With r²SCAN, we obtain for the orthorhombic Sc2Se2Te (100) surface (Immm) (3.9 Å thick) a surface energy γ of 0.63 J/m^2.
With r²SCAN, we obtain for NaTaSb2O8 (Cmmm) a splitting of the top two valence bands of 0.43 eV.
Calculations on rhombohedral AgScS2 (R-3m) with r²SCAN yield an EFG Vzz (Ag) of -21.1 ×10²¹ V/m², a silver electric field gradient (EFG) asymmetry parameter of 0.00, an EFG Vzz (Sc) of 0.21 ×10²¹ V/m², a scandium electric field gradient (EFG) asymmetry parameter of 0.00, a modulus of the scandium nuclear quadrupole coupling e²Qq/h of 1.14 MHz and a Sc NQR frequency ν_NQR (highest line) of 0.245 MHz.
Calculations on Sc2RuIn (Fm-3m) (spin-orbit: if heavy) with isotropic Eliashberg theory in r²SCAN yield an isotropic Migdal–Eliashberg critical temperature of 0.0 K.
Calculations on I4/mmm indium(101) on top of C2/m CuAl(001), coincidence cell 2 with r²SCAN+rVV10 yield a work of separation of 2.09 J/m^2, a shortest distance across the interface of 2.58 Å and a contact potential difference (CPD) of -0.493 eV.
Calculations on triclinic CuMnO2 (P-1) with r²SCAN yield a calculated electronic band gap of 0.79 eV.
With HISS, we obtain for tetragonal ZrPtPd2 (P4/mmm) a calculated electronic band gap of 0.00 eV.
With PBEsol+DMFT at 600 K with a fixed double counting, paramagnetic, we obtain for MnCoSi2 (P21) (double counting: fixed, bands: pbesol, kelvin: 600) a charge gap of the paramagnetic DMFT solution of 0.0 eV, a ratio of the DMFT effective mass to the band mass of 1.61, a γ per formula unit (DMFT) of 11.1 mJ/(mol K²), a maximum persistent local moment μ_loc (one Cartesian component, paramagnetic DMFT) of 0.60 Bohr magnetons and a largest equal-time local moment along one axis in DMFT of 1.92 Bohr magnetons.
Calculations on orthorhombic KLaZnS3 (Pnma) with r²SCAN yield a hole effective mass along a of 0.83 m₀, a b-axis hole mass mh,b of 1.3 m₀ and a hole mass parallel to the c-axis of 41 m₀.
Calculations on migration of the Mn vacancy in orthorhombic Mn2CoGe (Imm2) (path: the easiest) with r²SCAN on a learned potential's paths yield an E_mig of 0.79 eV.
With HSE06+SOC, we obtain for mobile electrons in terlinguaite (Hg2OCl) a maximum S²σ/τ at 300 K of 20 ×10¹⁰ W/(m K² s), a maximum S²σ/τ at 600 K of 37 ×10¹⁰ W/(m K² s) and a maximum S²σ/τ at 900 K of 48 ×10¹⁰ W/(m K² s).
Calculations on tetragonal NiAu4Zn5 (P4/mmm) with r²SCAN yield a real permittivity ε′ at 633 nm of -11 and an imaginary permittivity ε″ at 633 nm of 11.
With r²SCAN+D3(BJ), we obtain for hexagonal ordered W0.25Mo0.75S2 (P-6m2) a cell volume per atom of 17.9 Å³ per atom.
With r²SCAN, we obtain for a random solid solution of Y0.5Sc1.5O3 (Ia-3) a cell volume per atom of 12.6 Å³ per atom.
Calculations on Mg on B's site next to Si on B's site in BN (F-43m) with r²SCAN (remark: at or just beyond a band edge in HSE06) yield a (2-/0) CTL above the VBM of 5.44 eV.
Calculations on a native Te interstitial (Te_i) in sulvanite-type Cu3VTe4 (under the most favorable growth conditions for the defect) with r²SCAN+rVV10 with HSE06 band edges (remark: further charges may be stable) yield a defect formation energy of the +2 charge state for EF at the valence band edge of 1.95 eV, a defect formation energy of the +1 charge state for EF at the valence band edge of 2.24 eV, a defect formation energy of the 0 charge state for EF at the valence band edge of 2.86 eV, a defect formation energy of the -1 charge state for EF at the valence band edge of 3.41 eV and a defect formation energy of the -2 charge state for EF at the valence band edge of 5.38 eV.
With r²SCAN, we obtain for hexagonal La2Pt2GeAs (P-6m2) a modulus of the arsenic nuclear quadrupole coupling e²Qq/h of 106 MHz and an As NQR frequency ν_NQR (highest line) of 52.8 MHz.
Calculations on Hg3S2Se (Cc) with GGA-PBEsol (remark: doubtful: two programs disagree under PBEsol) yield an E_f of -0.18 eV/atom.
With r²SCAN, we obtain for tetragonal La5Ge2Si (I4/mcm) a logarithmic volume derivative of the magnetic moment of 1.49 and a B of 50.8 GPa.
With r²SCAN+rVV10, we obtain for monoclinic YSbSe3 (P21/m) (absolute temperature 300 K) a κ-weighted median phonon group velocity for transport along the least conductive direction of 1.1 km s⁻¹ and a median phonon lifetime (heat-carrying modes, minimum-κ direction) of 74 ps.
With r²SCAN, we obtain for rhombohedral La4MgZn2Ga (R-3m) an unscreened free-carrier plasma energy ħω_p of 2.92 eV, a smallest principal Drude plasma energy ħω_p of 2.74 eV, a lowest plasmon frequency of 11.35 eV, a LSPR quality factor −ε′/ε″ (λ = 633 nm) of 0.16, a fraction of incident sunlight absorbed by an opaque specimen of 40 % and a light transmittance τv of a 10 nm layer of 21 %.
Calculations on a native Sr interstitial (Sr_i) in antiperovskite Sr3BiN with r²SCAN+rVV10 with HSE06 band edges (remark: further charges may be stable) yield a (+/2+) CTL above the VBM of 0.90 eV, a (+/2+) CTL below the CBM of 0.02 eV, a (0/+) CTL above the VBM of 0.92 eV and a (0/+) CTL below the CBM of 0.01 eV.
With GGA-PBEsol, we obtain for Ba2Ga4Se3STe4 (Pm) a longitudinal wave velocity of the polycrystalline aggregate of 3.087 km s⁻¹, a polycrystalline transverse sound velocity of 1.761 km s⁻¹ and a Debye temperature ΘD from the average sound velocity of 185.3 K.
With r²SCAN with HSE06 band edges, we obtain for vanadium substituting for Li in tetragonal Li2CN2 (I4/mmm) (under the most favorable growth conditions for the defect) a defect formation enthalpy with the Fermi energy at midgap of 3.66 eV.